According to r2SCAN+rVV10, NiS2 (nickel disulfide) (space group P21/c) has a nearest neighbours (S–S) of 2.11 Å and a nearest neighbours (Ni–S) of 2.18 Å.
At the r2SCAN+rVV10 level, Hg5In2Se8 (space group I-4m2) shows a nearest neighbours (Hg–Se) of 2.60 Å and a nearest neighbours (In–Se) of 2.61 Å.
At the r2SCAN+rVV10 level, CsNiScS3 (space group P21/m) shows a nearest neighbours (Ni–S) of 2.24 Å, a nearest neighbours (Sc–S) of 2.52 Å and a nearest neighbours (Cs–S) of 3.43 Å.
At the r2SCAN+U level, Pu3HfO7 (space group Cmcm) shows a nearest neighbours (Hf–O) of 2.07 Å and a nearest neighbours (Pu–O) of 2.25 Å.
At the r²SCAN level, LiBaHg2F8 (space group P-1) shows a nearest neighbours (Li–F) of 1.83 Å, a nearest neighbours (Hg–F) of 2.10 Å and a nearest neighbours (Ba–F) of 2.58 Å.
According to r2SCAN+rVV10, C17H14N2O2 (space group P-1) has a nearest neighbours (C–H) of 1.08 Å, a nearest neighbours (C–O) of 1.23 Å, a nearest neighbours (C–N) of 1.30 Å, a nearest neighbours (C–C) of 1.35 Å and a nearest neighbours (N–N) of 1.36 Å.
According to r2SCAN+rVV10, C9H12O3 (space group P-1) has a nearest neighbours (C–H) of 1.09 Å and a nearest neighbours (C–O) of 1.21 Å.
At the r2SCAN+rVV10 level, hexagonal GST124 shows a nearest neighbours (Ge–Te) of 2.98 Å and a nearest neighbours (Sb–Te) of 2.99 Å.
According to r2SCAN+rVV10, C7H10OS4Si (space group P-1) has a nearest neighbours (H–C) of 1.09 Å, a nearest neighbours (C–O) of 1.21 Å, a nearest neighbours (C–C) of 1.36 Å, a nearest neighbours (C–S) of 1.74 Å and a nearest neighbours (Si–C) of 1.86 Å.
According to r2SCAN+rVV10, Li2PbIrBr8 (space group P2/m) has a nearest neighbours (Ir–Br) of 2.49 Å, a nearest neighbours (Li–Br) of 2.72 Å and a nearest neighbours (Pb–Br) of 2.89 Å.
According to r²SCAN, La2Pd6Ge (space group C2/m) has a nearest neighbours (Pd–Ge) of 2.49 Å and a nearest neighbours (La–Pd) of 2.96 Å.
At the r2SCAN+rVV10 level, Cs3K2AuSb2 (space group R-3m) shows a nearest neighbours (Au–Sb) of 2.66 Å, a nearest neighbours (K–Sb) of 3.58 Å, a nearest neighbours (Cs–Au) of 3.66 Å and a nearest neighbours (Cs–K) of 3.83 Å.
According to r2SCAN+U, NiCr2PaO8 (space group I-4m2) has a nearest neighbours (Cr–O) of 1.71 Å, a nearest neighbours (Pa–O) of 2.14 Å and a nearest neighbours (Ni–O) of 2.17 Å.
At the r²SCAN level, HfNb (space group P4/nmm) shows a nearest neighbours (Nb–Nb) of 2.79 Å and a nearest neighbours (Hf–Nb) of 2.98 Å.
At the r²SCAN level, ZrCu2As2 (space group P-3m1) shows a nearest neighbours (Cu–As) of 2.39 Å and a nearest neighbours (Zr–As) of 2.77 Å.
At the r2SCAN+rVV10 level, ThNI (thorium nitride iodide) (space group P4/nmm) shows a nearest neighbours (Th–N) of 2.35 Å and a nearest neighbours (Th–I) of 3.51 Å.